ordered Cs1.5Na0.5S [P21/m, no. 11] (temperature: 600, bands: hse06, carriers: electrons, doping: 19) was studied in perturbation theory (r2SCAN), where its high-frequency dielectric constant used as input to AMSET equals 3.8. HfVTe4 [P2/m] was studied in r2SCAN+rVV10, where its closest V–Te contact distance equals 2.75 angstrom and its closest Hf–Te contact distance equals 2.85 angstrom. Within BEEF-vdW, the (100) surface of YbRu2Si2 (ytterbium ruthenium silicide) [I4/mmm, no. 139] (6.2 Å film) (remark: doubtful) is found to have an electronic density of states near the Fermi level (within about 0.2 eV) of 0.555 states/eV per atom. Within r2SCAN+rVV10, C7H5Br2NO2 [P-1, no. 2] is found to have a conduction-band effective mass of 11.00 m0. Within r2SCAN, La3Cu4 [Immm] is found to have a v_F (rms) of 3.60 10⁵ m/s, a plasma energy along the a direction of 3.01 eV, an unscreened plasma frequency along b of 2.71 eV and an ω_p (E ∥ c) of 3.83 eV. Within r2SCAN, Ba4Ir3NbO12 [R-3m] is found to have a mean atomic volume of 13.8 A^3/atom. the BaMnSbF (101) surface [P4/nmm, no. 129] (Ba-terminated, with MnF beneath, from the bulk band edges) was studied in r2SCAN+rVV10, where its surface ionization potential (IP) equals 2.68 eV. Cs2RbNp3O12 (cesium rubidium neptunium oxide) [R-3m, no. 166] was studied in r2SCAN+SOC, where its valence-band spin splitting equals 0.00 meV, its valence-band spin-splitting coefficient α equals 0.00 eV Å, its magnitude of the conduction-band spin splitting equals 0.00 meV and its spin-splitting strength α in the conduction band equals 0.00 eV Å. a rhombohedral Pd20Te7 (01-12)/cubic InSb (110) junction was studied in r2SCAN+rVV10 (remark: this method failed a lab check: work of separation), where its work per unit area to separate the interface into two free surfaces equals 1.59 J/m^2. Sb3OSe3 [P63/m, no. 176] was studied in r2SCAN+rVV10, where its enthalpy of formation equals -0.41 eV/atom. Within r2SCAN, Pd incorporated on the Si site in glassy O0.6667Si0.3333 (mean over sites) (remark: the same calculation in HSE06 failed its lab check; a learned potential made the glass) is found to have a (0/+) donor level above the valence band of 0.31 eV, a (−/0) acceptor level above the valence band of 2.24 eV and a (2−/−) double acceptor level above the valence band of 4.40 eV. Within r2SCAN+U, Ti2VO5(OH) [P21/c, no. 14] is found to have an absolute difference between majority- and minority-spin VBM energies of 1.63 eV and a fully spin-polarised energy range at the bottom of the conduction band of 0.29 eV. Within MACE-MPA-0 (machine-learned potential), Sr2CoH5 (strontium cobalt hydride) [I4mm, no. 107] is found to have an enthalpy of formation of -0.53 eV/atom. Within PBEsol, NaCa2BiO5 (sodium calcium bismuth oxide) [Immm, no. 71] is found to have a frequency of the lowest Γ-point optical mode (negative values denote imaginary frequencies) of -106.7 cm-1, an average high-frequency dielectric constant of 3.990 and a direction-averaged n(0) of 1.997. Within r2SCAN, NaCl-type CeO (no spin) is found to have an elastic shear modulus of 83.7 GPa and an elastic modulus (E) of 213 GPa. PtAl5 [P-3m1] (on the lattice of NiAl5) was studied in r2SCAN (remark: without LO-TO splitting), where its highest optical phonon frequency at Γ equals 390 cm-1. Within HSE06, Co incorporated on the Rh sublattice (site 1 of 3) in La2Rh5B4 (lanthanum rhodium boride) [Fmmm, no. 69] (1 in 15) is found to have an electronic density of states near the Fermi level (within about 0.4 eV) of 0.262 states/eV per atom. a rhombohedral SrZrN2 (10-14)/cubic Rb2PbCl6 (110) junction was studied in r2SCAN+rVV10, where its work per unit area to separate the interface into two free surfaces equals 1.01 J/m^2, its shortest distance across the interface equals 2.74 angstrom and its potential step due to the interface dipole equals -3.07 eV. Within HSE06, the (010) surface of BaPr2NiO5 [Immm] (ending in 2 O over BaPr2NiO, from the bulk band edges) (remark: 4f levels left out) is found to have a surface electron affinity (EA) of 2.50 eV. Within r2SCAN+rVV10 shifted to the HSE06 gap, Cs6SrBr8 (cesium strontium bromide) [R-3, no. 148] is found to have a photon energy hν at the 1 per micron onset of direct absorption of 5.45 eV, a calculated absorption onset relative to the band gap of 0.07 eV, a photon energy hν at the 10 per micron onset of direct absorption of 6.17 eV, a direct-transition absorption coefficient α(589 nm) of 0.00 per μm and an ideal PCE at 0.5 μm absorber thickness (direct transitions only) of 0.0 %. K4HgSb2 [R-3m] was studied in r2SCAN+rVV10, where its occupation n_3p per K atom equals 6.0, its K 3p-band center vs. VBM (occupied states) equals -14.59 eV, its occupation n_5d per Hg atom equals 9.9, its Hg 5d-band center vs. VBM (occupied states) equals -7.07 eV, its occupation n_5s per Sb atom equals 1.8 and its Sb 5s-band center vs. VBM (occupied states) equals -8.02 eV. Within r2SCAN, NbRuRhSn [I-4m2] is found to have an occupation n_4d per Nb atom of 4.1, an occupied Nb 4d band center relative to the Fermi level of -3.37 eV, an occupation n_4d per Ru atom of 7.4, an occupied Ru 4d band center relative to the Fermi level of -2.73 eV, an occupation n_4d per Rh atom of 8.3 and an occupied Rh 4d band center relative to the Fermi level of -3.25 eV. FeOTe [Cmmm] was studied in r2SCAN, where its net magnetic moment μ equals 0.00 Bohr magnetons per atom. Within r2SCAN, Rh2IrS6 (rhodium iridium sulfide) [C2/m, no. 12] is found to have a bulk modulus of 122 GPa. InHfTe2 (indium hafnium telluride) [R3m, no. 160] was studied in r2SCAN+rVV10, where its average Bader volume per In atom equals 30.4 Å³, its average Bader volume per Hf atom equals 15.2 Å³ and its average Bader volume per Te atom equals 35.5 Å³. ordered SbTe0.5Se2.5 [Cmcm, no. 63] was studied in r2SCAN+rVV10, where its density of states at the Fermi level with spin-orbit coupling equals 0.17 per eV per atom. intermetallic La8Cu2Zn [C2/m, no. 12] was studied in r2SCAN, where its elastic shear modulus equals 15.5 GPa, its elastic modulus (E) equals 40.4 GPa, its Poisson ratio equals 0.30, its ρ equals 6.52 g cm⁻³, its bulk modulus equals 33.1 GPa and its universal anisotropic index equals 0.94. ordered MgSe0.5Te0.5 [P3m1, no. 156] (at 6 GPa) was studied in HSE06, where its calculated band gap equals 2.92 eV. Within optB86b-vdW, intermetallic Ru2Pt [I4/mmm, no. 139] is found to have an in-plane ρλ product of 4.423 10⁻¹⁶ Ω m² and a ρ_0 × λ (∥ c) of 9.869 10⁻¹⁶ Ω m². Within r2SCAN, intermetallic Y4Ga2Sn5 [P2/m, no. 10] is found to have an elastic stiffness C11 of 133 GPa, an elastic stiffness C12 of 41.8 GPa, an elastic stiffness C13 of 46.4 GPa, an elastic stiffness C22 of 110 GPa, an elastic stiffness C23 of 34.3 GPa and an elastic stiffness C33 of 132 GPa. C12H9ClN4Pt [C2/c, no. 15] was studied in r2SCAN+rVV10, where its conduction-band effective mass equals 4.00 m0. Within r2SCAN, intermetallic MoCo4Al5 [P4/mmm, no. 123] (+2.4% biaxial strain in the (001) plane) is found to have an a-axis lattice constant of 2.887 angstrom, a unit-cell parameter c of 14.81 angstrom, a ρ of 6.276 g cm⁻³, a mean NN distance of 2.492 angstrom, a shortest center-to-vertex distance in the Co coordination polyhedron of 2.449 angstrom and a longest Co–neighbour distance in the first coordination sphere of 2.477 angstrom.